Crystal & Symmetry & Method & Result \\
\hline
PdNiRh4Zr2 & Cmmm & MACE-MPA-0 (machine-learned potential) & unit cell volume (16 atoms) 248.0 Å³ \\
rhenium trioxide & P6_322 & MACE-MPA-0 (machine-learned potential) & unit-cell volume (Z = 2) 95.79 Å³ \\
vacancy-ordered double perovskite cesium hexabromoplatinate & Fm-3m & PET-OMat-S (machine-learned potential) & cell volume V (36 atoms) 1351 Å³; volume per atom 37.54 Å³ \\
MnNa2F6 & Fm-3m & DFT (r2SCAN) & unit-cell volume 434.9 Å³; number of atoms in the cell 36 \\